Computed values

r2SCAN predicts that Pt₄Zn₃Al (space group I4/mmm, No. 139) has a unit cell volume (16 atoms) of 226.7 Å³.
r2SCAN gives Zr2Au (space group C2/m) a unit cell volume of 252.5 Å³ and a number of formula units Z of 4.
PET-MAD-S 1.6 (machine-learned potential) gives Hf2CoNi2Si4 (space group Imm2) a unit cell volume (18 atoms) of 275.2 Å³.
PET-MAD-S 1.6+D3(BJ) (machine-learned potential) gives InGaAs2 (space group Amm2) a unit cell volume of 804.2 Å³ and a number of formula units Z of 8.
r2SCAN predicts that Ga₁₄RhSiN₁₆ (space group Cm, No. 8) has a unit cell volume of 728.3 Å³ and a number of formula units Z of 2.
r2SCAN gives NASICON-type RbTi₂(PO₄)₃ a unit cell volume (hexagonal axes, 108 atoms) of 1423 Å³.
PBEsol predicts that GaSiO₃ (space group P-31m, No. 162) has a unit cell volume (10 atoms) of 114.8 Å³.
r2SCAN predicts that Lu₃Au₅ (space group P-62m, No. 189) has a unit cell volume (Z = 1) of 167.8 Å³.
PBE gives CdSb (space group Pbca) a unit cell volume (Z = 8) of 484.2 Å³.
r²SCAN+rVV10 predicts that Sc₃InBi₂O₄ (space group Amm2, No. 38) has a unit cell volume of 350.7 Å³ and a number of atoms in the cell of 20.
r²SCAN+D4 predicts that C₄H₆S₄ (space group P-1, No. 2) has a unit cell volume (14 atoms) of 183.1 Å³ and a volume per atom of 13.08 Å³.
LDA predicts that ordered Sn₀.₅Ge₀.₅O (space group Cmc2₁, No. 36) has a unit cell volume of 243.3 Å³ and a number of atoms in the cell of 16.
r²SCAN+rVV10 gives orthorhombic CrAs a unit cell volume (8 atoms) of 132.1 Å³.
r²SCAN+U predicts that SrCuV₂O₇ (space group Pnma, No. 62) has a unit cell volume (44 atoms) of 586.1 Å³.
r2SCAN predicts that BaRh₂AsP (space group I4mm, No. 107) has a unit cell volume of 206.0 Å³ and a number of atoms in the cell of 10.
r2SCAN gives Ba₂CoAl (space group R3m, No. 160) a unit cell volume (hexagonal axes, Z = 3) of 433.8 Å³ and a volume per atom of 36.15 Å³.
PBEsol gives HfGeO4 (space group I-4m2) a unit cell volume of 146.5 Å³ and a number of atoms in the cell of 12.
HSEsol predicts that Li₈HgSn₁₁Br₃₂ (space group C2/m, No. 12) has a unit cell volume (Z = 2) of 3246 Å³.
PBEsol gives Ag₂CdGeSe₂S₂ (space group C2, No. 5) a unit cell volume of 381.7 Å³ and a number of atoms in the cell of 16.
r2SCAN predicts that WAl (space group P4/nmm, No. 129) has a unit cell volume of 61.38 Å³ and a number of formula units Z of 2.
PBEsol predicts that TiVPd₂Si₄ (space group P4/mmm, No. 123) has a unit cell volume of 107.6 Å³ and a number of atoms in the cell of 8.
r2SCAN predicts that W2Al (space group I4/mmm) has a unit cell volume of 93.30 Å³ and a number of formula units Z of 2.
r2SCAN predicts that SrAl₂C₂ (space group P-3m1, No. 164) has a unit cell volume (Z = 1) of 70.60 Å³.
MACE-MPA-0 (machine-learned potential) predicts that ordered HgS₀.₈₇₅Se₀.₁₂₅ (space group P3m1, No. 156) has a unit cell volume of 441.7 Å³ and a number of atoms in the cell of 16.
r²SCAN+rVV10 predicts that Bi (space group I4₁/acd, No. 142) has a unit cell volume of 1010 Å³ and a number of atoms in the cell of 32.
PBE gives alpha-Ga₂O₃ a unit cell volume (hexagonal axes) of 303.2 Å³, a number of atoms in the cell of 30 and a volume per atom of 10.11 Å³.
r2SCAN gives Au₈In (space group I4/mmm, No. 139) a unit cell volume (Z = 2) of 322.2 Å³.
PET-OMat-S (machine-learned potential) gives Cu2HgSnS4 (space group I-4) a unit cell volume (16 atoms) of 350.0 Å³.
r²SCAN+rVV10 gives Sr₂InSbSe₅ (space group Cmc2₁, No. 36) a unit cell volume of 996.1 Å³, a number of atoms in the cell of 36 and a volume per atom of 27.67 Å³.
PBEsol predicts that AgCuHgGeSe4 (space group I-4) has a unit cell volume of 387.5 Å³ and a number of formula units Z of 2.
r2SCAN gives MgNb3Ir2NiIn2 (space group Amm2) a unit cell volume of 299.2 Å³ and a number of atoms in the cell of 18.
r2SCAN gives TaNiGe (space group P4/nmm, No. 129) a unit cell volume of 84.66 Å³ and a number of atoms in the cell of 6.